formula & symmetry & case & functional & remark & result \\
\hline
MgInTe$_{2}$ & R$\bar{3}$m & - & r2SCAN+rVV10 & - & number of electrons in occupied 5s states per In atom 1.5; centre of gravity of the occupied In 5s states with respect to the Fermi energy -4.56 eV; number of electrons in occupied 5p states per In atom 1.5; number of electrons in occupied 5s states per Te atom 1.8; centre of gravity of the occupied Te 5s states with respect to the Fermi energy -11.47 eV; number of electrons in occupied 5p states per Te atom 4.8 \\
N2O3 & P212121 & - & r2SCAN+rVV10 & - & stiffness matrix element C$_{11}$ 16.6 GPa; stiffness matrix element C$_{12}$ 7.9 GPa; stiffness matrix element C$_{13}$ 8.0 GPa; stiffness matrix element C$_{22}$ 18.6 GPa; stiffness matrix element C$_{23}$ 5.5 GPa; stiffness matrix element C$_{33}$ 15.7 GPa \\
InSe$_{3}$ & P1 & - & r2SCAN+rVV10 & - & atomic volume 28.9 Å3/atom \\
TaO(AsO$_{4}$) & Pnma & - & hybrid DFT (HSE06) & without LO-TO splitting & highest phonon wavenumber at q = 0 (without LO–TO splitting) 1097 cm⁻¹ \\
Rh$_{4}$Zn$_{3}$Ge & I4/mmm & - & DFT (r2SCAN) & - & mean Rh Bader volume 15.9 Å³; mean Zn Bader volume 10.3 Å³; mean Ge Bader volume 12.0 Å³ \\
Au$_{3}$Ge$_{2}$Sb$_{2}$ & C2/m & - & DFT (r2SCAN) & - & hyperbolic window width 0.00 eV; ⟨ε$_{2}$^inter⟩ (800–2500 nm) 45 \\
Ca(N$_{3}$)$_{2}$·2H$_{2}$O & P2$_{1}$/c & - & r2SCAN+rVV10 & without LO-TO splitting & highest phonon wavenumber at q = 0 (without LO–TO splitting) 3357 cm⁻¹ \\
Ca4Al2Si2O11 & C2 & Li on Ca's site, site 2a at 0 0 0 & r2SCAN with HSE06 band edges & further charges may be stable & acceptor ionization energy (0/-) 1.41 eV; (0/-) level's depth below the conduction band minimum 5.16 eV \\